When W$_4$Ti$_3$B$_8$ in P4$_2$mc is calculated with r2SCAN, the volume of the conventional unit cell is 297.0 Å³ and the number of formula units Z is 2.

We ran PET-OMAD-S (machine-learned potential) on SnGa$_4$Sb$_2$S in I$\bar{4}$2m and found that its unit-cell volume is 423.6 Å³, its number of formula units Z is 2 and its volume per atom is 26.47 Å³.

When NbRb$_2$I$_6$ in Fm$\bar{3}$m is calculated with AM05, the unit cell volume is 1507 Å³ and the number of atoms in the cell is 36.

When SnCSi$_6$ in Cm is calculated with HSE06, the unit cell volume is 299.2 Å³ and the number of atoms in the cell is 16.

We ran PBE on CsCl-type RuTi and found that its conventional cell volume (2 atoms) is 29.25 Å³.

When barium triselenide in P$\bar{4}$2$_1$m is calculated with PET-MAD-S 1.6 (machine-learned potential), the volume of the conventional unit cell (8 atoms) is 230.3 Å³.

When Zn$_3$Mg$_5$Se$_{16}$ in R$\bar{3}$ is calculated with r2SCAN+rVV10, the volume of the conventional unit cell (hexagonal axes) is 1557 Å³, the number of atoms in the cell is 72 and the volume per atom is 21.62 Å³.

We ran PBEsol on MoTi$_3$ in Immm and found that its unit-cell volume (8 atoms) is 128.5 Å³.

We ran r2SCAN on Gd$_3$Si$_7$ in Cmmm and found that its cell volume (Z = 2) is 386.9 Å³.

When Al$_2$FeHf$_6$ in P$\bar{6}$2m is calculated with r2SCAN, the unit-cell volume (9 atoms) is 175.3 Å³.

We ran PBE on FeAuSe$_2$ in R3m and found that its unit-cell volume (hexagonal axes) is 290.8 Å³ and its number of atoms in the cell is 12.

When AlLaBaO$_4$ in I4mm is calculated with vdW-DF-cx, the conventional cell volume is 189.1 Å³ and the number of atoms in the cell is 14.

When InGa2AlAs4 in C2 is calculated with r2SCAN, the volume of the unit cell is 385.4 Å³ and the number of atoms in the cell is 16.

We ran PBEsol on Al2CuSn in P4mm and found that its unit cell volume is 69.18 Å³, its number of formula units Z is 1 and its volume per atom is 17.30 Å³.

When Zn$_2$Pd$_2$Ca in I4/mmm is calculated with r2SCAN, the cell volume (20 atoms) is 369.9 Å³.

We ran PBEsol on Pb$_5$GaIn$_4$ in P4/mmm and found that its unit cell volume is 271.1 Å³ and its number of formula units Z is 1.

We ran r2SCAN on WUC$_2$ in Pnma and found that its cell volume V (Z = 4) is 203.0 Å³ and its volume per atom is 12.69 Å³.

When Ga$_4$CdP$_4$S in Cm is calculated with r2SCAN, the unit cell volume is 422.0 Å³, the number of formula units Z is 2 and the volume per atom is 21.10 Å³.

We ran r2SCAN on Sr$_2$OTe in P4/nmm and found that its cell volume V (8 atoms) is 219.0 Å³.

When Al7P4Sb3 in R3 is calculated with SevenNet-l3i5 (machine-learned potential), the unit cell volume (hexagonal axes, Z = 3) is 1034 Å³.

We ran PBEsol on CdHf$_2$C in Cmcm and found that its conventional cell volume (16 atoms) is 265.9 Å³.

We ran PBEsol on Ta2W in P-3m1 and found that its conventional cell volume is 50.67 Å³ and its number of formula units Z is 1.

We ran ωB97X on Mg$_2$KCsSbAs in Imm2 and found that its volume of the unit cell (24 atoms) is 787.9 Å³.

When Al$_{18}$Ni$_3$TiTa$_2$ in C2 is calculated with PBEsol, the cell volume (48 atoms) is 713.6 Å³.

When V$_6$B$_3$C in Amm2 is calculated with MACE-MPA-0 (machine-learned potential), the unit cell volume is 194.1 Å³ and the number of formula units Z is 2.

When Co2NbIn in Fm-3m is calculated with r2SCAN, the conventional cell volume (Z = 4) is 231.5 Å³.

We ran HSE06 on Li$_2$SiTe$_3$ in Imm2 and found that its cell volume (12 atoms) is 351.2 Å³.

We ran optB88-vdW+U on Zn$_3$S$_2$Te in P3m1 and found that its volume of the unit cell is 135.4 Å³ and its number of atoms in the cell is 6.

When MoSn$_3$O$_6$ in P2$_1$/c is calculated with r2SCAN, the unit cell volume (40 atoms) is 601.2 Å³.

We ran r2SCAN+rVV10 on Cd$_3$Lu$_2$S$_6$ in C2/m and found that its unit cell volume (22 atoms) is 482.7 Å³.

We ran r2SCAN on Bi$_3$Pb$_7$O$_2$ in I4/mmm and found that its unit cell volume is 682.8 Å³ and its number of formula units Z is 2.

We ran r2SCAN on Ga$_4$ZnCu in P4/mmm and found that its unit cell volume (6 atoms) is 97.50 Å³.